Simulation summary

formula & space group & functional & stiffness coefficient c15 [GPa] \\
\hline
YMoF6 & R-3 & r2SCAN+U & -0.3 \\